DFT results

Formula, Symmetry, System, Theory, Remark, Result
wurtzite aluminium nitride, -, pair made of a S atom occupying a N lattice site and an O atom occupying a N lattice site (S_N–O_N), hybrid DFT (HSE06), -, association energy for O_N^{•} + S_N^{•} -> (O_N-S_N)^{••} (isolated defects minus complex) -0.46 eV; association energy for O_N′ + S_N^{•} -> (O_N-S_N)^{×} (isolated defects minus complex) 1.23 eV
polar orthorhombic hafnium(IV) oxide, "Pca21, #29", pair made of a vacancy on the O sublattice and a vacancy on the Hf sublattice (V_O–V_Hf), PBE0, the host may rearrange around v_Hf–v_O(0); v_Hf can rearrange into a lower defect, association energy for V_Hf′′ + V_O^{••} -> (V_Hf-V_O)^{×} (isolated defects minus complex) 2.24 eV
zinc-blende gallium monoarsenide, "F-43m, #216", pair made of a Sn atom occupying a Ga lattice site and a Si atom occupying a Ga lattice site (Sn_Ga–Si_Ga), DFT (r2SCAN), -, association energy for Si_Ga^{•} + Sn_Ga^{•} -> (Si_Ga-Sn_Ga)^{••} (isolated defects minus complex) -0.26 eV
rutile germanium(IV) oxide, "P42/mnm, #136", pair made of a Si atom occupying a Ge lattice site and a Si atom occupying a Ge lattice site (Si_Ge–Si_Ge), hybrid DFT (HSE06), -, association energy for Si_Ge^{×} + Si_Ge^{×} -> (Si_Ge-Si_Ge)^{×} (isolated defects minus complex) -0.03 eV
diamond cubic Si, Fd-3m, C on Si's site next to interstitial Cl, hybrid DFT (HSE06), the host may rearrange around C_Si–Cl_i(0), association energy for C_Si^{×} + Cl_i^{×} -> (C_Si-Cl_i)^{×} (isolated defects minus complex) 0.53 eV
sapphire (aluminum(III) oxide), -, pair made of interstitial H and interstitial H (H_i–H_i), hybrid DFT (HSE06), -, association energy for H_i^{•} + H_i^{•} -> (H_i-H_i)^{••} (isolated defects minus complex) 0.32 eV; association energy for H_i′ + H_i^{•} -> (H_i-H_i)^{×} (isolated defects minus complex) 3.05 eV; association energy for H_i′ + H_i′ -> (H_i-H_i)′′ (isolated defects minus complex) -0.25 eV
ordered Hf0.5Zr0.5O2, "Pc, #7", "pair made of a Si atom occupying a Hf lattice site and a La atom occupying a Hf lattice site (Si_Hf–La_Hf), atomically ordered alloy", hybrid DFT (HSE06), La_Hf–Si_Hf(-1) can rearrange into a lower defect, association energy for La_Hf′ + Si_Hf^{×} -> (La_Hf-Si_Hf)′ (isolated defects minus complex) 0.58 eV
hexagonal lanthanum sesquioxide, -, pair made of a Si atom occupying a La lattice site and a N atom occupying an O lattice site (Si_La–N_O), hybrid DFT (HSE06), the host may rearrange around N_O(+2), association energy for N_O^{••} + Si_La^{•} -> (N_O-Si_La)^{•••} (isolated defects minus complex) 0.60 eV
cubic magnesium monoxide, "Fm-3m, #225", pair made of interstitial H and a Ga atom occupying a Mg lattice site (H_i–Ga_Mg), DFT (r2SCAN), -, association energy for Ga_Mg^{•} + H_i^{•} -> (Ga_Mg-H_i)^{••} (isolated defects minus complex) -0.35 eV; association energy for Ga_Mg^{•} + H_i′ -> (Ga_Mg-H_i)^{×} (isolated defects minus complex) 1.15 eV; association energy for Ga_Mg′ + H_i′ -> (Ga_Mg-H_i)′′ (isolated defects minus complex) 0.04 eV
cubic yttrium sesquioxide, -, pair made of interstitial H and a vacancy on the O sublattice (H_i–V_O), hybrid DFT (HSE06), -, association energy for Fermi level at the host's own trapped hole's level (isolated defects minus complex) -0.49 eV; association energy for Fermi energy at the conduction band edge (isolated defects minus complex) -0.12 eV
beta-gallium sesquioxide, "C2/m, #12", pair made of a native O interstitial and a Zr atom occupying a Ga lattice site (O_i–Zr_Ga), hybrid DFT (HSE06), -, association energy for Zr_Ga^{•} + O_i^{•} -> (Zr_Ga-O_i)^{••} (isolated defects minus complex) -0.13 eV; association energy for Zr_Ga^{•} + O_i^{×} -> (Zr_Ga-O_i)^{•} (isolated defects minus complex) 0.46 eV; association energy for Zr_Ga^{•} + O_i′′ -> (Zr_Ga-O_i)′ (isolated defects minus complex) 2.19 eV
wurtzite gallium mononitride, -, pair made of a vacancy on the N sublattice and a Si atom occupying a Ga lattice site (V_N–Si_Ga), DFT (r2SCAN), -, association energy for Si_Ga^{•} + V_N^{•} -> (Si_Ga-V_N)^{••} (isolated defects minus complex) -1.31 eV; association energy for Si_Ga^{•} + V_N^{×} -> (Si_Ga-V_N)^{•} (isolated defects minus complex) -0.56 eV; association energy for Si_Ga^{•} + V_N′ -> (Si_Ga-V_N)^{×} (isolated defects minus complex) -0.19 eV
alpha-quartz silicon(IV) oxide, -, pair made of interstitial H and an Al atom occupying a Si lattice site (H_i–Al_Si), hybrid DFT (HSE06), -, association energy for Fermi energy at the valence band edge (isolated defects minus complex) 0.46 eV; association energy for Fermi energy at mid-gap (isolated defects minus complex) 1.79 eV; association energy for neutral pair from neutral constituents (isolated defects minus complex) 6.04 eV
diamond-cubic Ge, Fd-3m, B on Ge's site next to P on Ge's site, DFT (r2SCAN), -, association energy for B_Ge′ + P_Ge^{•} -> (B_Ge-P_Ge)^{×} (isolated defects minus complex) 0.21 eV
zinc-blende gallium monophosphide, -, pair made of a vacancy on the Ga sublattice and a Te atom occupying a P lattice site (V_Ga–Te_P), hybrid DFT (HSE06), v_Ga can rearrange into a lower defect, association energy for Fermi energy at the valence band edge (isolated defects minus complex) 0.98 eV; association energy for Fermi energy at mid-gap (isolated defects minus complex) 1.90 eV; association energy for Fermi energy at the conduction band edge (isolated defects minus complex) 1.90 eV; association energy for neutral pair from neutral constituents (isolated defects minus complex) 2.98 eV
4H-carborundum, -, pair made of a native C interstitial and a Ti atom occupying a Si lattice site (C_i–Ti_Si), hybrid DFT (HSE06), -, association energy for Ti_Si^{×} + C_i^{••} -> (Ti_Si-C_i)^{••} (isolated defects minus complex) 0.92 eV; association energy for Ti_Si^{×} + C_i^{×} -> (Ti_Si-C_i)^{×} (isolated defects minus complex) 1.46 eV; association energy for Ti_Si^{×} + C_i′ -> (Ti_Si-C_i)′ (isolated defects minus complex) 1.74 eV; association energy for Ti_Si^{×} + C_i′′ -> (Ti_Si-C_i)′′ (isolated defects minus complex) 1.86 eV
β-trisilicon tetranitride, "P63/m, #176", pair made of an O atom occupying a N lattice site and a Hf atom occupying a Si lattice site (O_N–Hf_Si), hybrid DFT (HSE06), the host may rearrange around Hf_Si–O_N(-1); the host may rearrange around O_N(-1), association energy for Hf_Si^{×} + O_N′ -> (Hf_Si-O_N)′ (isolated defects minus complex) 1.01 eV
cubic boron monoarsenide, "F-43m, #216", pair made of interstitial H and a Si atom occupying a B lattice site (H_i–Si_B), DFT (r2SCAN), -, association energy for Si_B^{•} + H_i′ -> (Si_B-H_i)^{×} (isolated defects minus complex) 1.15 eV
Cu2O, Pn-3m, Mg on Cu's site next to interstitial H, hybrid DFT (HSE06), the host may rearrange around Mg_Cu–H_i(+1), association energy for Mg_Cu^{•} + H_i^{×} -> (Mg_Cu-H_i)^{•} (isolated defects minus complex) 0.70 eV
InGaZnO4, P2/m, "Li on Zn's site next to Sn on In's site, an ordered alloy", hybrid DFT (HSE06), -, association energy for Li_Zn^{•} + Sn_In^{•} -> (Li_Zn-Sn_In)^{••} (isolated defects minus complex) -0.14 eV; association energy for Li_Zn^{×} + Sn_In^{•} -> (Li_Zn-Sn_In)^{•} (isolated defects minus complex) -0.05 eV; association energy for Li_Zn′ + Sn_In^{•} -> (Li_Zn-Sn_In)^{×} (isolated defects minus complex) 0.35 eV
rutile SnO2, P42/mnm, Al on Sn's site next to N on O's site, hybrid DFT (HSE06), N_O(+5) can rearrange into a lower defect; N_O(+5) may not be converged; the host may rearrange around N_O(+5), association energy for Fermi energy at the valence band edge (isolated defects minus complex) 3.90 eV
orthorhombic disilicon dinitride oxide, "Cmc21, #36", pair made of a P atom occupying a Si lattice site and a F atom occupying an O lattice site (P_Si–F_O), DFT (r2SCAN), some electrons of F_O–P_Si(-4) may be the host's own; F_O–P_Si(-4) may not be converged; some electrons of P_Si(-3) may be the host's own, association energy for F_O′ + P_Si′′′ -> (F_O-P_Si)′′′′ (isolated defects minus complex) 1.09 eV
anatase (titanium(IV) oxide), -, pair made of interstitial H and a N atom occupying an O lattice site (H_i–N_O), DFT (r2SCAN), N_O–H_i(+6) may not be converged, association energy for N_O^{•••••} + H_i^{•} -> (N_O-H_i)^{••••••} (isolated defects minus complex) -0.16 eV
monoclinic zirconium(IV) oxide, -, pair made of a vacancy on the Zr sublattice and a vacancy on the O sublattice (V_Zr–V_O), hybrid DFT (HSE06), the host may rearrange around v_O–v_Zr(+1); the host may rearrange around v_Zr(-1); v_Zr can rearrange into a lower defect, association energy for V_O^{••} + V_Zr′ -> (V_O-V_Zr)^{•} (isolated defects minus complex) 1.84 eV
wurtzite ZnO, P63mc, Mg on Zn's site next to Sn on Zn's site, hybrid DFT (HSE06), -, association energy for Fermi energy at the valence band edge (isolated defects minus complex) -0.01 eV; association energy for Fermi energy at mid-gap (isolated defects minus complex) -0.01 eV; association energy for Fermi energy at the conduction band edge (isolated defects minus complex) -0.02 eV; association energy for neutral pair from neutral constituents (isolated defects minus complex) -0.02 eV
bixbyite In2O3, Ia-3, Ti on In's site next to a vacancy of In, hybrid DFT (HSE06), the host may rearrange around Ti_In–v_In(+1), association energy for Fermi energy at mid-gap (isolated defects minus complex) 0.57 eV
cubic scandium sesquioxide, "Ia-3, #206", pair made of interstitial H and a vacancy on the O sublattice (H_i–V_O), DFT (r2SCAN), -, association energy for V_O^{••} + H_i^{•} -> (V_O-H_i)^{•••} (isolated defects minus complex) -0.34 eV; association energy for V_O^{×} + H_i′ -> (V_O-H_i)′ (isolated defects minus complex) 0.30 eV
rhombohedral lanthanum aluminium oxide, -, pair made of a vacancy on the Al sublattice and a Mg atom occupying an Al lattice site (V_Al–Mg_Al), hybrid DFT (HSE06), the host may rearrange around Mg_Al–v_Al(0); a level of Mg_Al–v_Al may be missing, association energy for neutral pair from neutral constituents (isolated defects minus complex) 1.56 eV
fluorite calcium difluoride, -, pair made of a vacancy on the F sublattice and a Na atom occupying a Ca lattice site (V_F–Na_Ca), DFT (r2SCAN), -, association energy for Na_Ca^{×} + V_F^{•} -> (Na_Ca-V_F)^{•} (isolated defects minus complex) 0.28 eV; association energy for Na_Ca′ + V_F^{•} -> (Na_Ca-V_F)^{×} (isolated defects minus complex) 0.73 eV; association energy for Na_Ca′ + V_F^{×} -> (Na_Ca-V_F)′ (isolated defects minus complex) 0.06 eV; association energy for Na_Ca′ + V_F′ -> (Na_Ca-V_F)′′ (isolated defects minus complex) -0.64 eV
2H-tungsten(IV) sulfide, "P63/mmc, #194", pair made of interstitial H and a Cl atom occupying a S lattice site (H_i–Cl_S), hybrid DFT (HSE06), -, association energy for Fermi energy at the valence band edge (isolated defects minus complex) -0.28 eV; association energy for Fermi energy at the conduction band edge (isolated defects minus complex) 0.95 eV; association energy for neutral pair from neutral constituents (isolated defects minus complex) 1.08 eV
2H-WSe2, P63/mmc, vacancy of Se next to a vacancy of W, DFT (r2SCAN), -, association energy for V_Se^{×} + V_W^{×} -> (V_Se-V_W)^{×} (isolated defects minus complex) 1.94 eV
h-boron nitride, "P63/mmc, #194", pair made of a C atom occupying a B lattice site and a Be atom occupying a B lattice site (C_B–Be_B), PBE0, -, association energy for Be_B′ + C_B^{•} -> (Be_B-C_B)^{×} (isolated defects minus complex) 1.45 eV; association energy for Be_B′ + C_B^{×} -> (Be_B-C_B)′ (isolated defects minus complex) 0.21 eV